Computed values

## stannite-type Cu2CdSiTe4, temperature: 300
r2SCAN results
κL along c at 300 K (r2SCAN-BTE): 4.27 W/(m·K)

## Rb2B10O14(OH)4·H2O [P-1]
r2SCAN results
n(Rb 4p) per atom summed over filled states: 6.0
barycentre of the filled part of the Rb 4p band referenced to the valence band edge Ev: -7.74 eV
n(H 1s) per atom summed over filled states: 0.4
barycentre of the filled part of the H 1s band referenced to the valence band edge Ev: -6.20 eV
n(B 2p) per atom summed over filled states: 1.1
barycentre of the filled part of the B 2p band referenced to the valence band edge Ev: -4.63 eV

## LaTaVGe2 [I-4m2]
r2SCAN results
Drude plasma frequency: 1.75 eV
Fermi-surface rms average of vF: 2.11 ×10⁵ m/s
ρλ: 40.0 ×10⁻¹⁶ Ω m²
minimum unscreened plasma frequency: 1.33 eV
largest principal plasma frequency: 1.92 eV
product of resistivity and electron mean free path along the most favourable axis: 35.8 ×10⁻¹⁶ Ω m²

## SiTe [C2, #5]
r2SCAN+rVV10 results
formation enthalpy: 0.0 eV/atom

## LaCuOS [P4/nmm, #129]
HSE06 results
theoretical band-gap energy: 2.9 eV
expt.: band gap = 3.1 eV (298 K)

## KGaC2O6 [R-3, #148], on the lattice of KAlC2O6
HSE06+BSE results
electron–hole binding energy of the lowest direct excitonic state: 2.563 eV
E_opt (first bright exciton): 5.418 eV
589 nm refractive index with excitonic contributions included: 1.752

## (010)-oriented Sc3Hf2ZrN6 surface [C2/m, #12], 14.3 Å film
r2SCAN+SOC results
remark: doubtful: it includes the strain energy of another functional's geometry
surface energy per unit area: 3.1 J m-2

## KPrTe2 [R-3m]
r2SCAN+rVV10 results
basal-plane hole effective mass: 0.41 mₑ
hole effective mass along c: 1.9 mₑ